{"compound": "PbTaSe2", "space_group": "P-6m2", "method": "SCAN", "volume of the unit cell [Å³]": 96.88, "number of formula units Z": 1, "volume per atom [Å³]": 24.22}
{"compound": "ZnCl2", "space_group": "R-3m", "method": "r2SCAN+rVV10", "volume of the unit cell (hexagonal axes, 9 atoms) [Å³]": 188.6}